GaCrGeO6 in P42nm, at 300 K; r2SCAN+U; frequency at 50% cumulative lattice thermal conductivity 99 cm^-1; frequency at 90% cumulative lattice thermal conductivity 244 cm^-1
NiAsP in P213; r2SCAN meta-GGA; real part of the dielectric constant at a wavelength of 633 nm 22; imaginary part of the dielectric constant at a wavelength of 633 nm 33
C9H7P3 in P-1; r2SCAN+D3(BJ); density 1.393 g/cm³; average distance from each atom to its closest neighbor 1.236 Å; cell length a 3.997 Å; lattice parameter b 9.286 Å; unit-cell parameter c 13.62 Å; average distance from the P site to its first coordination shell 1.698 Å
AuPt2Y3 in P4/mmm; r2SCAN meta-GGA; shear modulus G 37.4 GPa; elastic modulus 101 GPa; Poisson's ratio 0.35; density 10.9 g/cm³; bulk modulus B 111 GPa; elastic anisotropy (universal index) 0.02
Nb2CrPd9 in P4/mmm; r2SCAN + spin-orbit coupling; magnetocrystalline anisotropy coefficient -0.17 MJ/m³; total spin magnetisation (μ₀M_spin) 0.28 T
amorphous Ge/Te-doped HfO2 (5 cation % Ge and 5 cation % Te); r2SCAN+rVV10 (remark: a learned potential made the glass; this method failed its lab check; its conductivities tend to be low); kAF (T = 600 K) 0.962 W/m·K
GaNi2Y2 in Cmmm; r2SCAN meta-GGA; main component Vzz of the EFG tensor at Ga -7.45 ×10²¹ V/m²; electric field gradient asymmetry η at the gallium nucleus 0.26; Ga NQCC (absolute value) 30.8 MHz; max. NQR freq. (Ga) 15.6 MHz
CaMoSe4 in I41/a; HSE06 hybrid DFT; formation energy per atom -0.7 eV atom⁻¹
Fm-3m SrF2(110)/Fd-3m Y2Ti2O7(110) interface; r2SCAN+rVV10; separation work 0.808 J/m²; shortest interatomic distance across the interface 2.17 Å; dipole potential step across the interface -0.857 eV
GaCuTeS in I212121; r2SCAN+rVV10; magnetization M 0.0 μB/atom
CuMg2 in Fddd; r2SCAN meta-GGA; cell length a 5.226 Å; lattice parameter b 8.967 Å; unit-cell parameter c 18.220 Å [expt.: a = 5.29, c = 18.33 Å (on the paper's own axes)]
EuMoO4Cl in P-1; HSE06 hybrid DFT; calculated energy gap 2.1 eV